First-principles data

- Cs₃RbOBr₂ (space group Immm, orthorhombic): DFT (PBEsol) unit-cell volume 558.7 Å³, number of atoms in the cell 14
- Co₂NiSi₆ (space group I4/mmm, tetragonal): DFT (PBEsol) unit-cell volume 226.6 Å³, number of formula units Z 2
- B8O3S6 (space group C2): r2SCAN+rVV10 unit-cell volume (Z = 6) 1436 Å³
- Ge11Sn (space group P3m1): MACE-MPA-0 (machine-learned potential) unit-cell volume (Z = 1) 291.5 Å³
- P8TeSe11 (space group P1): MACE-MPA-0+D3(BJ) (machine-learned potential) unit-cell volume 507.3 Å³, number of atoms in the cell 20
- BaSr3SeTe3 (space group Amm2): PET-OMAD-S (machine-learned potential) unit-cell volume (16 atoms) 573.3 Å³
- WCrNi2P4 (space group Pmmn): r2SCAN meta-GGA unit-cell volume 209.3 Å³, number of atoms in the cell 16, volume per atom 13.08 Å³
- Ba₂Nb₅O₉ (space group P4/mmm, tetragonal): DFT (PBEsol) unit-cell volume (Z = 1) 209.8 Å³
- Ni₄AlPSe₄ (space group P3̄m1, trigonal): r2SCAN+rVV10 unit-cell volume (Z = 2) 348.0 Å³
- Fe₃GaN (space group Pm3̄m, cubic): PET-OMAD-S (machine-learned potential) unit-cell volume (Z = 1) 49.74 Å³
- WZrSe₄ (space group P6̄m2, hexagonal): optB88-vdW unit-cell volume (Z = 1) 143.4 Å³
- γ-In₂S₃: r2SCAN meta-GGA unit-cell volume 118.0 Å³, number of atoms in the cell 5
- Rb₄KF₅ (space group I4/mmm, tetragonal): r2SCAN meta-GGA unit-cell volume 434.5 Å³, number of formula units Z 2
- BaScGeF (space group P4/nmm): r2SCAN meta-GGA unit-cell volume (8 atoms) 202.7 Å³
- LiTlPb₂Cl₆ (space group R3, rhombohedral): r2SCAN+rVV10 unit-cell volume (hexagonal axes, Z = 3) 873.9 Å³
- BiSb3Se6 (space group Pm): PET-MAD-S 1.6+D3(BJ) (machine-learned potential) unit-cell volume 275.3 Å³, number of atoms in the cell 10
- Sn3Si2 (space group R3m): GFN1-xTB (tight binding) unit-cell volume (hexagonal axes) 865.2 Å³, number of formula units Z 6, volume per atom 28.84 Å³
- Ag₄Zn₂Si₂SeSTe₆ (space group P1, triclinic): DFT (PBEsol) unit-cell volume 434.1 Å³, number of formula units Z 1
- YPd₂Al (space group P6₃/mmc, hexagonal): r2SCAN meta-GGA unit-cell volume (Z = 2) 149.7 Å³
- La₂TiNbGe₂ (space group P4̄m2, tetragonal): AM05 unit-cell volume (Z = 1) 135.4 Å³
- V₂Fe₈C (space group Cmmm, orthorhombic): r2SCAN meta-GGA unit-cell volume 255.0 Å³, number of formula units Z 2
- ZnAl₂SiP₄ (space group I4̄, tetragonal): r2SCAN meta-GGA unit-cell volume 315.0 Å³, number of formula units Z 2
- YAl₂Ge₂ (space group P3̄m1, trigonal): revTPSS unit-cell volume (5 atoms) 102.5 Å³
- ZnSO₄ (space group I4̄, tetragonal): r2SCAN meta-GGA unit-cell volume (12 atoms) 179.4 Å³, volume per atom 14.95 Å³